{"formula": "ErBiCl6", "sg": "C2", "xc": "r²SCAN+rVV10 shifted to the HSE06 gap", "refractive index at long wavelengths": 1.91, "electronic permittivity": 3.64, "refractive index at 589 nm": 1.96, "birefringence at long wavelengths": 0.062, "birefringence at 589 nm": 0.069, "Abbe number": 24}